With r²SCAN, we obtain for orthorhombic CaIn₂O₄ [Pnma, orthorhombic] a rms displacement along one axis at 298 K (Ca) of 0.083 Å, a rms displacement along one axis at 298 K (In) of 0.063 Å and a rms displacement along one axis at 298 K (O) of 0.081 Å.